Simulation summary

| compound | symmetry | system | method | remark | result |
|---|---|---|---|---|---|
| BaMnPF | P4/nmm | - | MACE-MPA-0 (machine-learned potential) | doubtful: it relaxed to a cell whose proportions differ from the given one's by over 8% | lowest zone-center optical phonon frequency (negative if imaginary) -74.19 cm-1 |
| Na3ClBr2 | P-3m1 | at 0.5 GPa | r2SCAN | - | lowest zone-center optical phonon frequency (negative if imaginary) 67.06 cm-1; average ε_∞ 2.645; mean long-wavelength refractive index 1.626; birefringence (n_e − n_o) -0.004 |
| Mn2CaO8 | P-3m1 | - | r²SCAN+D3(BJ) | - | lowest zone-center optical phonon frequency (negative if imaginary) 54.57 cm-1 |
| Ti2PtS3Se3 | P3m1 | in the unit cell of PtZr2S3Se3 | r²SCAN+rVV10 | - | lowest zone-center optical phonon frequency (negative if imaginary) 18.88 cm-1 |
| GaInPSb | R3m | - | PET-OMat-S (machine-learned potential) | - | lowest zone-center optical phonon frequency (negative if imaginary) 32.03 cm-1 |
| Nb2ZrCN2 | I4/mmm | - | MACE-MPA-0 (machine-learned potential) | - | lowest zone-center optical phonon frequency (negative if imaginary) 71.10 cm-1 |
| NiAs-type TiS | - | [1-100] axis strained uniaxially by -1.2% | vdW-DF2 | - | lowest zone-center optical phonon frequency (negative if imaginary) 205.6 cm-1 |
| La3Y2LuSb3As3 | Cm | - | r2SCAN | - | lowest zone-center optical phonon frequency (negative if imaginary) 76.45 cm-1 |
| SnRe3Ge2 | P6/mmm | in the unit cell of Mn3SnGe2 | SevenNet-l3i5 (machine-learned potential) | - | lowest zone-center optical phonon frequency (negative if imaginary) -30.32 cm-1 |
| Cd3MgSeTe3 | Pmm2 | - | optPBE-vdW | - | lowest zone-center optical phonon frequency (negative if imaginary) 29.87 cm-1 |
| LaRb3Cl6 | R-3 | - | HISS | - | lowest zone-center optical phonon frequency (negative if imaginary) 51.52 cm-1 |
| PtTi4S5Se5 | P3m1 | - | r²SCAN+rVV10 | - | lowest zone-center optical phonon frequency (negative if imaginary) 15.85 cm-1 |
| TiV2SiC4 | P3m1 | [0001] axis strained uniaxially by +0.75% | MACE-MPA-0 (machine-learned potential) | - | lowest zone-center optical phonon frequency (negative if imaginary) 93.84 cm-1 |
| Ni5AsTe2 | I4/mmm | - | rVV10 | - | lowest zone-center optical phonon frequency (negative if imaginary) 68.62 cm-1 |
| Ag2MgSiS4 | I-42m | - | LDA | - | lowest zone-center optical phonon frequency (negative if imaginary) 53.20 cm-1; average ε_∞ 6.324; mean long-wavelength refractive index 2.515; birefringence (n_e − n_o) 0.137 |
| Ni3PtO6 | R3 | +1% (0001) biaxial strain | HSE06 | - | lowest zone-center optical phonon frequency (negative if imaginary) 183.6 cm-1 |
| Ga4Re3MnSi4 | I4mm | [110] axis strained uniaxially by +3% | r2SCAN | - | lowest zone-center optical phonon frequency (negative if imaginary) 101.5 cm-1 |
| TaCo2Al | Fm-3m | -2.25% biaxial strain in the (001) plane | optB88-vdW | - | lowest zone-center optical phonon frequency (negative if imaginary) 181.0 cm-1 |
| Ta4Cr | R-3m | on the lattice of V4Cr | MACE-MPA-0 (machine-learned potential) | - | lowest zone-center optical phonon frequency (negative if imaginary) 152.2 cm-1 |
| perovskite MgGeO3 | - | - | rigid-ion Morse (force field) | - | lowest zone-center optical phonon frequency (negative if imaginary) 129.9 cm-1 |
| ZnSiO3 | Amm2 | - | rigid-ion Morse (force field) | - | lowest zone-center optical phonon frequency (negative if imaginary) 52.50 cm-1 |
| Ga3AlP2Bi2 | P3m1 | - | PBEsol | - | lowest zone-center optical phonon frequency (negative if imaginary) 24.55 cm-1 |
| PbNiO3 | R-3 | - | HSE06 | doubtful: it relaxed to a cell whose proportions differ from the given one's by over 8% | lowest zone-center optical phonon frequency (negative if imaginary) 85.91 cm-1 |
| Al2In3N4As | R3m | -2% (10-10) biaxial strain | PET-OMat-S (machine-learned potential) | - | lowest zone-center optical phonon frequency (negative if imaginary) 40.31 cm-1 |
| B2AsSb | R3m | - | BEEF-vdW | - | lowest zone-center optical phonon frequency (negative if imaginary) 81.34 cm-1 |
| AlYSi2O7 | C2 | - | PBEsol | - | lowest zone-center optical phonon frequency (negative if imaginary) 109.7 cm-1; average ε_∞ 3.304; mean long-wavelength refractive index 1.818 |
| PbMg6O8 | Fm-3m | - | vdW-DF-cx | - | lowest zone-center optical phonon frequency (negative if imaginary) 147.4 cm-1 |
| ScKRbF5 | Pmmm | in the unit cell of RbKAlF5 | PBEsol | - | lowest zone-center optical phonon frequency (negative if imaginary) -109.1 cm-1; average ε_∞ 2.118; mean long-wavelength refractive index 1.455 |
| MgLa2Y | P4mm | - | PBEsol | - | lowest zone-center optical phonon frequency (negative if imaginary) 66.42 cm-1 |
| ZrLi2KCsSe4 | P2 | - | r2SCAN | - | lowest zone-center optical phonon frequency (negative if imaginary) 21.42 cm-1; average ε_∞ 3.779; mean long-wavelength refractive index 1.944 |
| layered NbLiO2 | - | +2% (10-10) biaxial strain | PBEsol | - | lowest zone-center optical phonon frequency (negative if imaginary) 58.63 cm-1; average ε_∞ 8.539; mean long-wavelength refractive index 2.922 |
| SrGe3Te4 | Pm | - | MACE-MPA-0 (machine-learned potential) | - | lowest zone-center optical phonon frequency (negative if imaginary) 28.08 cm-1 |